CrAgS2 in R-3m was studied in r²SCAN, where its net magnetic moment per formula unit equals 0.00 μB. FeIr2Ni in P-6m2 was studied in GGA-PBE (remark: another spin order may be lower), where its net magnetic moment per formula unit equals 1.57 μB. YRa2SbO6 in Fm-3m was studied in r²SCAN, where its net magnetic moment per formula unit equals 0.00 μB. Within r²SCAN, InNiLi2 in F-43m is found to have a net magnetic moment per formula unit of 0.00 μB. Within r2SCAN+rVV10, SnPdS in Pmn2_1 is found to have a net magnetic moment per formula unit of 0.00 μB. VCa2O3F in P4/nmm was studied in r²SCAN, where its net magnetic moment per formula unit equals 0.00 μB. UCs2Se3 in C2/m was studied in r2SCAN+rVV10, where its net magnetic moment per formula unit equals 0.00 μB. Sn3La in P6_3/mmc was studied in GGA-PBE, where its net magnetic moment per formula unit equals 0.00 μB. Within PBE0, MnZr7P16O56 in P-1 (remark: the magnetic order is undecided) is found to have a net magnetic moment per formula unit of 3.00 μB. Within r²SCAN, TiPdF6 in R-3 is found to have a net magnetic moment per formula unit of 0.00 μB. Al2RbI7 in Fdd2 was studied in GGA-PBE, where its net magnetic moment per formula unit equals 0.00 μB. Within r2SCAN+rVV10, BaBe2Sb2 in P-3m1 is found to have a net magnetic moment per formula unit of 0.00 μB. Within rev-vdW-DF2, As2CoAlO6 in Pmm2 (remark: another spin order may be lower) is found to have a net magnetic moment per formula unit of 4.0 μB. Within r2SCAN+rVV10, PdLi2H6 in Fm-3m is found to have a net magnetic moment per formula unit of 0.00 μB. Mn5CP2 in Pnma was studied in r2SCAN+rVV10, where its net magnetic moment per formula unit equals 0.00 μB. Within r2SCANh, TaCdCaN3 in Cc is found to have a net magnetic moment per formula unit of 0.00 μB. AgRh6Co in P4/mmm was studied in HSE (remark: not the ground state), where its net magnetic moment per formula unit equals 0.00 μB. Within PBEsol+U, FeTa2O6 in P42/mnm (remark: other calculations of this phase find no net moment) is found to have a net magnetic moment per formula unit of 4.00 μB. Within r²SCAN, MnCuCaGe2 in I-4m2 (remark: other calculations of this phase find no net moment) is found to have a net magnetic moment per formula unit of 3.93 μB. layered VLiO2 was studied in GGA-PBE, where its net magnetic moment per formula unit equals 0.00 μB. AlCu2CaSe4 in I-42m was studied in GGA-PBE, where its net magnetic moment per formula unit equals 0.00 μB. NbZrVN3 in Fmm2 was studied in GGA-PBE, where its net magnetic moment per formula unit equals 0.00 μB. Within PBE0, BaFeTeO6 in P312 is found to have a net magnetic moment per formula unit of 2.00 μB. AlFeLa2O6 in C2/m was studied in revPBE (remark: another spin order may be lower), where its net magnetic moment per formula unit equals 5.00 μB.